Computed values

According to r2SCAN, Li2BaZn2 in R-3m has a maximum zone-center phonon frequency without the nonanalytic correction of 376 1/cm, a frequency of the lowest-lying optical mode of 20 1/cm and a frequency of Ba vibrating in phase with its periodic images of 50 1/cm.
At the r2SCAN level, Hf2Ni3Si in P63/mmc shows a D_calc of 11.36 g/cm^3, a formation energy ΔE_cp relative to the most competing phases of 50 meV atom⁻¹, a cohesive energy (E_coh) of 5.88 eV per atom and a Fermi-level density of states of 0.72 per eV per atom.
At the PBE level, KMg4Sb3 in R-3m shows a D_calc of 3.35 g/cm^3 and a cohesive energy (E_coh) of 2.34 eV per atom.
According to GW (G0W0 from PBE), antifluorite Li2Te in Fm-3m, no. 225 has a computed energy gap of 3.6 eV.
According to r2SCAN, Al2Sn in Fm-3m, no. 225 (remark: doubtful) has a density of states within about 0.2 eV of the Fermi energy of 0.247 states/eV per atom.
According to r2SCAN, RbAu in P-1, no. 2 has a D_calc of 6.96 g/cm^3, a formation energy ΔE_cp relative to the most competing phases of 29 meV atom⁻¹, a cohesive energy (E_coh) of 2.39 eV per atom and a Fermi-level density of states of 0.03 per eV per atom. Experimentally, RbAu (CsCl type, Pm-3m) has a density of 6.78 g/cm³.
According to Boltzmann equation in r2SCAN, Ra2YNbO6 in Fm-3m (temperature: 300) has a r²SCAN-calculated mean κ_ph at 300 K of 4.88 W m-1 K-1, a lowest principal lattice thermal conductivity at 300 K from the phonon Boltzmann equation with r2SCAN force constants of 4.88 W m-1 K-1, a κ_ph anisotropy ratio (max/min, 300 K, r2SCAN-BTE) of 1.00, a ⟨Γ/ω⟩ (phonon BTE, r2SCAN, 300 K) of 2.6 % and an off-diagonal share of the lattice thermal conductivity at 300 K from r2SCAN Boltzmann transport of 7 %.
According to CHGNet 0.3.0 (machine-learned potential), Fe3ZnC in Pm-3m, no. 221 (-0.8% (001) biaxial strain) has an E(ε) − E(0) of 1.205 meV atom⁻¹ and an average in-plane normal stress (+ tensile, − compressive) of -2.419 GPa.